First-principles data

Sn₂PbCaTe₄ (space group P2/m) by r2SCAN -> unit cell volume (8 atoms) 266.8 Å³, volume per atom 33.35 Å³
BaN₃Cl (space group P2₁/m) by HSE06 -> unit cell volume (Z = 2) 197.1 Å³, volume per atom 19.71 Å³
CaLiCsF₄ (space group P4/mmm) by rVV10 -> volume of the unit cell 139.2 Å³, number of formula units Z 1, volume per atom 19.89 Å³
NbHf₂Sb (space group I4̄) by r2SCAN -> unit-cell volume 677.4 Å³, number of formula units Z 8
Cu₂Pt₃ (space group P3̄m1) by r2SCAN -> volume of the unit cell (Z = 1) 69.98 Å³
hexagonal diamond Sn (space group P6₃/mmc) by r2SCAN -> unit-cell volume (4 atoms) 141.4 Å³
α-Ti (space group P63/mmc) by EAM (force field) -> volume of the unit cell 35.73 Å³, number of atoms in the cell 2
Ca5MgAg6 (space group Immm) by r2SCAN -> cell volume V 573.8 Å³, number of formula units Z 2
CaCs₂I₄ (space group I4/mmm) by r²SCAN+rVV10 -> unit cell volume (14 atoms) 698.0 Å³
PbSnLi₂Se₃ (space group Cm) by PBEsol -> volume of the unit cell (14 atoms) 334.4 Å³
NiYCaSi₂ (space group C2/m) by r2SCAN -> conventional cell volume (20 atoms) 393.4 Å³
HfTiN2O (space group I4mm) by PBEsol -> cell volume 155.1 Å³, number of atoms in the cell 10
CuKSe (space group Cmcm) by HSE06 -> cell volume 344.4 Å³, number of atoms in the cell 12, volume per atom 28.70 Å³
Te (space group Pm3̄m) by vdW-DF3-opt1 -> unit cell volume 31.95 Å³, number of atoms in the cell 1
Pd₄GeSi (space group Pmmn) by PBE -> unit cell volume 178.8 Å³, number of formula units Z 2
Cs₂SiF₆ (space group Fm3̄m) by WC -> volume of the unit cell (Z = 4) 644.5 Å³
In₈P₃As₅ (space group Pm) by GFN1-xTB (tight binding) -> cell volume 439.3 Å³, number of formula units Z 1, volume per atom 27.45 Å³
B2C2N (space group R-3m) by r2SCAN -> unit cell volume (hexagonal axes, 30 atoms) 184.2 Å³, volume per atom 6.140 Å³
Mn₄BaO₈ (space group I4/m) by PBE+U -> unit-cell volume 300.3 Å³, number of atoms in the cell 26
Cu₃YS₃ (space group R3̄) by r²SCAN+D4 -> unit-cell volume (hexagonal axes) 723.7 Å³, number of formula units Z 6
1T-NbSe₂ by GFN1-xTB (tight binding) -> unit cell volume 51.87 Å³, number of atoms in the cell 3
Li₂O (space group P4₂/mnm) by r2SCAN -> cell volume (Z = 2) 56.00 Å³
Co2Ir3Zn3 (space group P-6m2) by r2SCAN -> cell volume V (Z = 2) 212.6 Å³
alpha-MoCs₂O₄ by HSE06 -> unit cell volume (28 atoms) 674.2 Å³